Calculated properties

| Crystal | Symmetry | System | Theory | Result |
|---|---|---|---|---|
| Hf3CoGe2 | Pnma | (001) surface, 15.4 Å film | DFT-r2SCAN | D(E) averaged from about 0.2 eV below to about 0.2 eV above EF 0.673 states/eV per atom |
| CdSnO2 | I-42d | on the lattice of CdZnO2 | DFT (LDA) | D(E) averaged from about 0.2 eV below to about 0.2 eV above EF 0.269 states/eV per atom |
| TiW₂C₂ | Immm | - | r2SCAN+rVV10 | D(E) averaged from about 0.2 eV below to about 0.2 eV above EF 0.391 states/eV per atom |
| TiCoGe | P-62m | at 10 GPa | DFT-r2SCAN | D(E) averaged from about 0.2 eV below to about 0.2 eV above EF 0.573 states/eV per atom; near-EF spin polarization 17.59 %; maximum local spin moment 0.519 μB |